Computed values

* Au4CuMg2 in I4/mmm: DFT-r2SCAN L* (CIELAB colour) 88, a* 0.00, CIELAB b* 4, chroma C* 4
* ZnPdY2 in P4/mmm: DFT-r2SCAN L* (CIELAB colour) 74, a* 7, CIELAB b* 11, chroma C* 13
* In3RuLa3Ge2 in P-62m: DFT-r2SCAN L* (CIELAB colour) 77, a* -1, CIELAB b* -3, chroma C* 3
* IrNi2Co in Pmm2: DFT-r2SCAN L* (CIELAB colour) 87, a* -1, CIELAB b* 2, chroma C* 2
* RhVB3 in Cmcm: DFT-r2SCAN L* (CIELAB colour) 77, a* 4, CIELAB b* -1, chroma C* 4
* BaNiGe3 in Cmcm: DFT-r2SCAN L* (CIELAB colour) 78, a* -1, CIELAB b* 3, chroma C* 3
* Ni2Sc2Ge in C2/c: DFT-r2SCAN L* (CIELAB colour) 76, a* 2, CIELAB b* 1, chroma C* 3
* PtRhBa2 in Amm2: DFT-r2SCAN L* (CIELAB colour) 71, a* 2, CIELAB b* -3, chroma C* 3
* Co3TiH in Pm-3m: DFT-r2SCAN L* (CIELAB colour) 86, a* -4, CIELAB b* 2, chroma C* 5
* Ni9ZnSi2 in P4/mmm: DFT-r2SCAN L* (CIELAB colour) 85, a* -1, CIELAB b* 3, chroma C* 3
* Sr2Pt3AuSi4 in P-4m2: DFT-r2SCAN L* (CIELAB colour) 81, a* 1, CIELAB b* 9, chroma C* 9
* Ni2BaP4 in Fddd: DFT-r2SCAN L* (CIELAB colour) 71, a* -2, CIELAB b* 2, chroma C* 3
* BiAuCa in R3m: r2SCAN+rVV10 L* (CIELAB colour) 74, a* -1, CIELAB b* -1, chroma C* 2
* Sc4NiPd2Zn in R-3m: DFT-r2SCAN L* (CIELAB colour) 68, a* 7, CIELAB b* 9, chroma C* 11
* Rh2WTi3 in P4/mmm: DFT-r2SCAN L* (CIELAB colour) 79, a* 0.00, CIELAB b* 6, chroma C* 6
* Co5U in R-3m: DFT-r2SCAN L* (CIELAB colour) 81, a* 0.00, CIELAB b* 2, chroma C* 2
* PdLaSi2 in Cmcm: DFT-r2SCAN L* (CIELAB colour) 76, a* 1, CIELAB b* 4, chroma C* 4
* ZnCu3Pd4 in I4/mmm: DFT-r2SCAN L* (CIELAB colour) 83, a* 0.00, CIELAB b* 5, chroma C* 5
* L12 Cu3Pt: DFT-r2SCAN L* (CIELAB colour) 83, a* 1, CIELAB b* 5, chroma C* 5
* V3Al in Pm-3n: DFT-r2SCAN L* (CIELAB colour) 80, a* -2, CIELAB b* 2, chroma C* 3
* Al4AuPd3Ca2 in P-4m2: DFT-r2SCAN L* (CIELAB colour) 88, a* -3, CIELAB b* 6, chroma C* 6
* In7AuBa2 in P4mm: DFT-r2SCAN L* (CIELAB colour) 81, a* 0.00, CIELAB b* -1, chroma C* 1
* MgRhPtIn in F-43m: DFT-r2SCAN L* (CIELAB colour) 74, a* 8, CIELAB b* 2, chroma C* 8
* Au2Sb3 in R-3m: DFT-r2SCAN L* (CIELAB colour) 94, a* -1, CIELAB b* 0.00, chroma C* 1